With an optimally tuned hybrid (PBE-based, with a spin-orbit correction), we obtain for RbLa2Ti2TaO10 (P4mm) a calculated lowest direct band gap minus fundamental band gap from the optimally tuned hybrid of 0.04 eV. With an optimally tuned hybrid (PBE-based, with a spin-orbit correction), we obtain for ordered Mg0.25Cd0.5Zn0.25Te (I-4, No. 82) a calculated lowest direct band gap minus fundamental band gap from the optimally tuned hybrid of 0.00 eV. Calculations on Ga2SiTe (I-42d) with an optimally tuned hybrid (PBE-based, with a spin-orbit correction) yield a calculated lowest direct band gap minus fundamental band gap from the optimally tuned hybrid of 0.13 eV. With an optimally tuned hybrid (PBE-based), we obtain for B1 CaO a calculated lowest direct band gap minus fundamental band gap from the optimally tuned hybrid of 0.43 eV, a tuned short-range Fock exchange fraction α of 28.0 % and a Wannier function spread (tuning orbital) of 1.14 Å². With an optimally tuned hybrid (PBE-based, with a spin-orbit correction), we obtain for Al5As3Se3 (Cm, No. 8) a calculated lowest direct band gap minus fundamental band gap from the optimally tuned hybrid of 0.12 eV. Calculations on chalcopyrite CaGeN2 with an optimally tuned hybrid (PBE-based, with a spin-orbit correction) yield a calculated lowest direct band gap minus fundamental band gap from the optimally tuned hybrid of 0.00 eV.